DFT results

At the DFT (PBE) level, vanadium(III) oxyfluoride (No. 29) shows a conventional cell volume of 132.4 Å³, a number of atoms in the cell of 12 and a volume per atom of 11.03 Å³.